First-principles data

SnSi3 (space group Cm) by RPBE => conventional cell volume 196.4 Å³, number of formula units Z 2
Cd15ZnSe16S16 (space group P1) by r²SCAN => conventional cell volume 1092 Å³, number of formula units Z 1, volume per atom 22.76 Å³
Ta2In (space group I4/mmm) by r²SCAN+rVV10 => conventional cell volume 113.5 Å³, number of atoms in the cell 6, volume per atom 18.92 Å³
La2PdAg (space group Amm2) by GGA-PBEsol => conventional cell volume 207.8 Å³, number of formula units Z 2
MgZn7O8 (space group Amm2) by MACE-MPA-0 (machine-learned potential) => conventional cell volume 396.6 Å³, number of formula units Z 2, volume per atom 12.40 Å³
At2Cl (space group C2) by r²SCAN+rVV10 => conventional cell volume 477.5 Å³, number of atoms in the cell 12, volume per atom 39.79 Å³
MoSn3Se8 (space group P3m1) by rev-vdW-DF2 => conventional cell volume (Z = 1) 298.4 Å³, volume per atom 24.86 Å³
Ti2SnPtSe8 (space group C2/m) by r²SCAN+D3(BJ) => conventional cell volume 550.0 Å³, number of formula units Z 2
WNi3 (space group I4/mmm) by MACE-MPA-0 (machine-learned potential) => conventional cell volume 96.35 Å³, number of formula units Z 2
Sc3PbN (space group Pm-3m) by r²SCAN+rVV10 => conventional cell volume (5 atoms) 88.60 Å³
EuTl3 (space group Pm-3m) by GGA-PBEsol => conventional cell volume (4 atoms) 107.8 Å³
SnSi4C5 (space group I-4) by GGA-PBEsol => conventional cell volume 225.1 Å³, number of formula units Z 2
TiGaO3 (space group R-3) by MACE-MPA-0 (machine-learned potential) => conventional cell volume (hexagonal axes, 30 atoms) 313.3 Å³, volume per atom 10.44 Å³
MgTi2O2(PO4)2 (space group P21/c) by r²SCAN0 => conventional cell volume 340.8 Å³, number of formula units Z 2
Zr2Ag (space group I4/mmm) by r²SCAN+D4 => conventional cell volume 127.0 Å³, number of atoms in the cell 6
Th3Sn2Te2 (space group I213) by GGA-PBE => conventional cell volume 848.4 Å³, number of formula units Z 4
Ba8MnGe (space group P4/nmm) by r²SCAN => conventional cell volume 1140 Å³, number of atoms in the cell 20
K2NaSb (space group P4/nmm) by r²SCAN+rVV10 => conventional cell volume 259.7 Å³, number of formula units Z 2, volume per atom 32.46 Å³
ottemannite (Sn2S3) by r²SCAN => conventional cell volume 497.2 Å³, number of formula units Z 4, volume per atom 24.86 Å³
Co4TlAs12 (space group Im-3) by r²SCAN => conventional cell volume (34 atoms) 576.0 Å³
Mg4SSeTe2 (space group P-42m) by LDA => conventional cell volume (8 atoms) 226.6 Å³
LiSbTeO6 (space group P312) by vdW-DF-cx => conventional cell volume (Z = 1) 111.1 Å³, volume per atom 12.34 Å³
HfZr3Sn2As2 (space group P3m1) by r²SCAN+SOC => conventional cell volume (8 atoms) 178.0 Å³, volume per atom 22.25 Å³
YCuZn2O4 (space group P-3m1) by r²SCAN => conventional cell volume (Z = 1) 107.1 Å³
Ge3Si2 (space group R3m) by GFN1-xTB (tight binding) => conventional cell volume (hexagonal axes) 700.0 Å³, number of formula units Z 6
Ba3ThSe7 (space group Imm2) by LDA => conventional cell volume 651.9 Å³, number of formula units Z 2
HfTiAs (space group I4/mmm) by r²SCAN => conventional cell volume (12 atoms) 206.9 Å³
RbBaBi (space group Pnma) by r²SCAN+rVV10 => conventional cell volume (12 atoms) 534.1 Å³
CaFeV(P2O7)2 (space group P1) by r²SCAN+U => conventional cell volume (21 atoms) 263.1 Å³
LiCuS (space group F-43m) by PBEsol+D3(BJ) => conventional cell volume (Z = 4) 158.9 Å³, volume per atom 13.24 Å³
NbVO4 (space group P2_12_12_1) by r²SCAN+rVV10 => conventional cell volume 272.2 Å³, number of atoms in the cell 24, volume per atom 11.34 Å³
Co5RhSe12 (space group C2/m) by r²SCAN+rVV10 => conventional cell volume (36 atoms) 666.4 Å³, volume per atom 18.51 Å³